Simulation summary

Calculations on the magnesium zinc telluride MgZnTe2 [P-4m2] with hybrid DFT (HSE06) yield a calculated band gap of 2.61 eV.
Calculations on BaMn2NP [Cmcm] with DFT (r2SCAN) (remark: has imaginary modes; without LO-TO splitting) yield a highest zone-center phonon of 472 cm-1.
Calculations on Li2SnF6 [P-31m] (on the lattice of Li2PbF6) with DFT (PBEsol) (remark: without LO-TO splitting) yield a highest zone-center phonon of 531 cm-1.
Calculations on the bismuth ruthenium oxide Bi3RuO7 [P-1] (gap: HSE06, wavelength: 193, thickness: 500) with r²SCAN with independent particles and HSE06's gap, at long wavelengths yield a long-wave refractive index by independent particles of 2.89 and a long-wave birefringence by independent particles of 0.298.
With DFT (r2SCAN), we obtain for the manganese gallium silicide MnGaSi [I4/mmm] (remark: metallic, and in good metals electrons carry most of the heat) a bulk over shear modulus of 1.73, a longitudinal sound speed of 6.52 km/s, a transverse sound speed of 3.73 km/s, a mean sound speed of 4.14 km/s, a Debye temperature of 521 K and a minimum lattice thermal conductivity of 1.4 W/(m K).
Calculations on amorphous Ge32Si16Sb7Te23.4Se21.6 with hybrid DFT (HSE06) (remark: a learned potential made the glass) yield a calculated gap without tail states of 1.560 eV.
Calculations on MoNiCu [I4mm] with PBEsol+SOC yield a calculated band gap of 0.00 eV.
Calculations on a (100)-oriented surface of Fe4Co3Pd intermetallic [I4/mmm] (d_slab = 3.8 Å) with hybrid DFT (HSE06) yield a density of states within about 0.2 eV of the Fermi level of 0.164 states/eV per atom, a spin polarisation near the Fermi level of 30.85 % and a largest spin moment on one atom of 3.368 μB.
Calculations on electron carriers in AlBaFO4Sr2 [I4/mcm] with r²SCAN with spin–orbit coupling yield a Seebeck coefficient at 300 K (doping 1e+18 per cm³) of -572 μV/K, a Seebeck coefficient at 300 K (doping 1e+19 per cm³) of -375 μV/K, a Seebeck coefficient at 300 K (doping 1e+20 per cm³) of -188 μV/K and a Seebeck coefficient at 300 K (doping 1e+21 per cm³) of -61 μV/K.
Calculations on C on Al's site next to Y on Al's site in α-Al2O3 [R-3c] with hybrid DFT (HSE06) (remark: the host may rearrange around C_Al–Y_Al(+3)) yield a transition level above valence band (+3/+2) of 0.18 eV and a transition level below conduction band (+3/+2) of 7.92 eV.
Calculations on the copper iron fluoride Cu2FeF9 [P-3m1] with r²SCAN+U yield a volume of 13.3 Å³/atom.
With DFT (r2SCAN), we obtain for the neodymium cobalt antimonide NdCoSb2 [P4/nmm] a states at the Fermi level per eV per atom of its element (Nd 5d) of 0.32, a states at the Fermi level per eV per atom of its element (Co 3d) of 0.57, a states at the Fermi level per eV per atom of its element (Sb 5s) of 0.028 and a states at the Fermi level per eV per atom of its element (Sb 5p) of 0.25.
With r²SCAN shifted to the HSE06 gap, we obtain for the indium aluminum molybdenum oxide InAlMoO6 [P4_2nm] a calculated onset above band gap of 0.65 eV, an onset of direct absorption at 10 per μm of 3.54 eV, a direct absorption at 589 nm of 0.00 per μm and an efficiency of an ideal solar cell 0.5 μm thick by direct absorption of 2.8 %.
Calculations on Ca4NSbTe [Cmcm] with r²SCAN+rVV10 yield an electrons per atom (filled shells, Sb 5s) of 1.8, a band centre from the valence band top (filled shells, Sb 5s) of -8.37 eV, an electrons per atom (filled shells, Sb 5p) of 5.0, a band centre from the valence band top (filled shells, Sb 5p) of -1.38 eV, an electrons per atom (filled shells, N 2p) of 4.9 and a band centre from the valence band top (filled shells, N 2p) of -1.55 eV.
Calculations on YScGa [P4/nmm] with MACE-MPA-0 (machine-learned potential) yield a volume of 24.3 Å³/atom.
With MGGAC, we obtain for CsH2PO4 [Fdd2] an electron effective mass of 0.50 m_e.
With Boltzmann equation in r²SCAN, we obtain for kesterite Cu2ZnGeS4 [I-4] a share of the lattice thermal conductivity that is tunnelling between modes at 300 K by the Boltzmann equation in r2SCAN of 1.72 %, a ratio of the lattice thermal conductivity in r2SCAN at 300 K in the best direction to that in the worst of 1, a lattice thermal conductivity in r2SCAN at 300 K in the worst direction of 8.21 W/(m K), a mean width of the phonons, as a share of their frequency, in r2SCAN at 300 K of 2.9 % and a mean lattice thermal conductivity at 300 K by the Boltzmann equation in r2SCAN of 8.23 W/(m K).
With DFT (r2SCAN), we obtain for a (111)-oriented surface of ScMn4Ga4Al4 intermetallic [I4/mmm] a surface energy of 1.48 J/m2.
With PET-OMAD-S (machine-learned potential), we obtain for Ge11Si3 [R3m] a formation energy of 0.01 eV/atom.
Calculations on Ga2SSe [P2/m] with rVV10 yield a calculated band gap of 0.56 eV.
With DFT (r2SCAN), we obtain for Am3N11Si6 [P4bm] an energy above hull of 0.0 meV/atom, a cohesive energy of 5.72 eV/atom, a density of 7.13 g/cm³ and a formation energy with spin-orbit coupling of -1.361 eV/atom.
With r²SCAN+rVV10, we obtain for CsBiSiS4 [P21/c] a rms displacement at 298 K (Si, a) of 0.115 Å, a rms displacement at 298 K (Si, b) of 0.111 Å, a rms displacement at 298 K (Si, c) of 0.105 Å, a rms displacement at 298 K (S, a) of 0.128 Å, a rms displacement at 298 K (S, b) of 0.128 Å and a rms displacement at 298 K (S, c) of 0.125 Å.
Calculations on the rubidium tantalum molybdenum oxide Rb2Ta3MoO12 [R-3m] with hybrid DFT (HSE06) yield a calculated gap of one spin of 4.06 eV.
Calculations on CGe3Si6 [R3m] ((0001) in-plane biaxial strain of -1%) with GFN1-xTB (tight binding) yield a density of states within about 0.2 eV of the Fermi level of 0.108 states/eV per atom.